Calculated properties

HSEsol predicts that rhombohedral ZnIn2S4 in R3m has a volume of the unit cell (hexagonal axes, Z = 3) of 471.2 Å³.
DFT (r2SCAN) predicts that MgAl₄As₄Te in P2₁ has a volume of the unit cell (Z = 2) of 493.6 Å³ and a volume per atom of 24.68 Å³.
DFT (r2SCAN) gives Fe₃Pt₄ in R3 a volume of the unit cell (hexagonal axes, 21 atoms) of 298.6 Å³.
DFT (r2SCAN) gives Zr₃Sn in P6₃/mmc a volume of the unit cell of 178.6 Å³ and a number of atoms in the cell of 8.
DFT (r2SCAN) predicts that Cs₂RbNpO₅ in P4/mmm has a volume of the unit cell (9 atoms) of 191.4 Å³.
DFT (r2SCAN) predicts that NaLuPt₆Au₂B₂ in P6/mmm has a volume of the unit cell (Z = 1) of 197.2 Å³.
DFT (r2SCAN) gives Ca₂Zn₄SiGe₃ in Amm2 a volume of the unit cell of 376.5 Å³ and a number of formula units Z of 2.
DFT (PBEsol) predicts that Ti₄ZrC₄ in I4/m has a volume of the unit cell of 209.8 Å³ and a number of atoms in the cell of 18.
DFT (r2SCAN) predicts that Cs₃AuPb₅ in P6₃/mmc has a volume of the unit cell of 936.5 Å³ and a number of atoms in the cell of 18.
r2SCAN+D3(BJ) predicts that CuCNSe in P63mc has a volume of the unit cell (Z = 2) of 153.2 Å³.
MS0 gives Ga3PAsSb in Imm2 a volume of the unit cell (Z = 2) of 287.0 Å³ and a volume per atom of 23.91 Å³.
PET-OMat-S (machine-learned potential) predicts that YSc₃GaN₅ in Cm has a volume of the unit cell (Z = 2) of 239.1 Å³.
r2SCAN+rVV10 gives FrMoO3F in P41 a volume of the unit cell (Z = 4) of 409.2 Å³.
PET-OMat-S (machine-learned potential) gives Sn₂GeTe₃ in C2/m a volume of the unit cell of 370.0 Å³ and a number of atoms in the cell of 12.
SCAN+rVV10 predicts that Li2YGaTe4 in I-4 has a volume of the unit cell (16 atoms) of 530.4 Å³.
optB86b-vdW predicts that sulvanite Cu₃NbS₄ in P-43m has a volume of the unit cell (8 atoms) of 162.6 Å³.
MACE-MPA-0 (machine-learned potential) gives RbInAs in C2/m a volume of the unit cell (12 atoms) of 409.5 Å³.
DFT (r2SCAN) predicts that Cs₃LuGe₃O₉ in Cmcm has a volume of the unit cell (64 atoms) of 1227 Å³ and a volume per atom of 19.17 Å³.
r2SCANh gives TaCl₄ in C2/m a volume of the unit cell (Z = 4) of 524.2 Å³.
PET-OMAD-S (machine-learned potential) predicts that L12 ZrRh3 in Pm-3m has a volume of the unit cell of 59.35 Å³ and a number of formula units Z of 1.
r2SCAN+rVV10 predicts that Al2Si2O5(OH)4 in P1 has a volume of the unit cell (17 atoms) of 162.0 Å³.
PET-OMAD-S (machine-learned potential) gives HfZrBiSb in P-3m1 a volume of the unit cell of 198.0 Å³, a number of atoms in the cell of 8 and a volume per atom of 24.75 Å³.
r2SCAN+rVV10 gives Sr₃Ag₅ in R-3m a volume of the unit cell (hexagonal axes, Z = 6) of 1367 Å³.
r2SCAN+rVV10 gives RbTl2HoCl6 in R3 a volume of the unit cell (hexagonal axes, Z = 3) of 966.3 Å³.
BEEF-vdW predicts that NiPdAu2Sn8 in I4/mmm has a volume of the unit cell of 597.3 Å³ and a number of atoms in the cell of 24.
DFT (PBEsol) predicts that MnFe₂In₃ in P4/mmm (remark: not the ground state) has a volume of the unit cell (6 atoms) of 96.25 Å³ and a volume per atom of 16.04 Å³.
EAM (force field) gives Pt₂Cu₃Al₃ in P-62m a volume of the unit cell (Z = 1) of 114.1 Å³.
DFT (PBEsol) gives Ta₂Co₂GeSi in Pmc2₁ a volume of the unit cell of 159.5 Å³, a number of formula units Z of 2 and a volume per atom of 13.29 Å³.
DFT (r2SCAN) gives Ca3ScNP2 in Immm a volume of the unit cell (14 atoms) of 290.5 Å³ and a volume per atom of 20.75 Å³.
DFT (r2SCAN) predicts that Si2(CN2)N2 in Aea2 has a volume of the unit cell of 368.2 Å³ and a number of formula units Z of 4.
r2SCAN+rVV10 predicts that NiCoS4 in P2/m has a volume of the unit cell (Z = 1) of 90.60 Å³.
vdW-DF2 predicts that LiSr₂CuO₄ in P4/mmm has a volume of the unit cell (Z = 1) of 113.2 Å³.